{"compound": "LaAl0.5Sc0.5O3/K0.5Na0.5TaO3 on BaSn0.25Ti0.75O3(001)", "method": "a dielectric-dependent hybrid with spin–orbit coupling", "valence band offset (LaAl₀.₅Sc₀.₅O₃ relative to K₀.₅Na₀.₅TaO₃) [eV]": -0.00307, "theoretical band gap of LaAl₀.₅Sc₀.₅O₃ [eV]": 6.21, "theoretical band gap of K₀.₅Na₀.₅TaO₃ [eV]": 3.78}
{"compound": "Ba0.5Pb0.5TiO3/BaTiO3 on NdScO3(001)", "method": "a dielectric-dependent hybrid with spin–orbit coupling", "valence band offset (Ba₀.₅Pb₀.₅TiO₃ relative to BaTiO₃) [eV]": 0.555, "theoretical band gap of Ba₀.₅Pb₀.₅TiO₃ [eV]": 2.615, "theoretical band gap of BaTiO₃ [eV]": 3.153}
{"compound": "Ga₀.₉₃₇₅Al₀.₀₆₂₅N–Ga₀.₇₅In₀.₂₅N heterointerface, coherently strained to (0001)-oriented ZnO", "method": "HSE06 with spin–orbit coupling", "remark": "this method failed a lab check: barrier for holes", "valence band offset (Ga0.9375Al0.0625N relative to Ga0.75In0.25N) [eV]": -0.212}
{"compound": "Al₀.₁₂₅In₀.₈₇₅Sb–Cd₀.₆₂₅Mg₀.₃₇₅Se₀.₁₂₅Te₀.₈₇₅ heterointerface, coherently strained to (110)-oriented InSb", "method": "HSE06 with spin–orbit coupling", "valence band offset (Al0.125In0.875Sb relative to Cd0.625Mg0.375Se0.125Te0.875) [eV]": 0.932, "theoretical band gap of Al0.125In0.875Sb [eV]": 0.216, "theoretical band gap of Cd₀.₆₂₅Mg₀.₃₇₅Se₀.₁₂₅Te₀.₈₇₅ [eV]": 1.647}
{"compound": "LaIn0.75Al0.25O3–AgTaO3 heterointerface, coherently strained to (001)-oriented LaIn0.75Al0.25O3", "method": "a dielectric-dependent hybrid with spin–orbit coupling", "valence band offset (LaIn0.75Al0.25O3 relative to AgTaO3) [eV]": -0.562, "theoretical band gap of LaIn0.75Al0.25O3 [eV]": 5.284, "theoretical band gap of AgTaO₃ [eV]": 3.164}